Calculated properties

formula, space group, system, functional, remark, result, expt.
CrTeSe4, #10, -, r²SCAN+rVV10, -, principal EFG component V_zz at the Cr site 0.72 ×10²¹ V/m²; Cr quadrupolar asymmetry parameter η_Q 0.38; absolute value of the nuclear quadrupole coupling constant of chromium 2.60 MHz; highest-frequency Cr NQR line 1.33 MHz; principal EFG component V_zz at the Te site 6.00 ×10²¹ V/m²; Te quadrupolar asymmetry parameter η_Q 0.45, -
FeSi2, #225, +1% biaxial strain in the (111) plane, r²SCAN, -, lowest optical-branch frequency at the BZ center (negative for an imaginary mode) 300.3 cm-1, -
K24Bi7AuCl48, #2, -, HSEsol, -, calculated E_g (with SOC) 2.09 eV; ρ 2.86 g/cm3; energy relative to competing phases 14 meV per atom, -
Na3AgCl4, #139, -, r²SCAN, -, electron band mass 0.43 m₀, -
Ag12CuAu3Te6S2, #155, -, r²SCAN+rVV10, -, E_form -0.08 eV per atom, -
Bi6TiV2O16, C2, -, r²SCAN, -, incompressibility 59 GPa, -
NaSbTe2, #43, -, GGA-PBEsol, "doubtful: the cells may differ in a second way, such as a distortion that only some of them made, so their differences needn't come from the stated change", energy relative to the ordered C2/c structure -3.168 meV per atom, -
zinc-blende ZnSe, -, -, r²SCAN, -, "lattice thermal conductivity at room temperature, averaged over x, y and z 19.63 W/m-K; isotropic average of the lattice thermal conductivity tensor at room temperature in the absence of isotopic disorder 20.91 W/m-K", thermal conductivity 0.19 W/(cm K) (298 K)